First-principles data

Q: What does the learned potential PET-OMATPES, at its own relaxed structure and not DFT's give for CrNbF7 (I4mm)?
A: The volume, as a learned potential alone relaxes it is 13.25 Å³ per atom, the formation energy, as a learned potential alone relaxes it is -3.020 eV per atom and the energy above rivals, as a learned potential alone relaxes it is 103 meV per atom.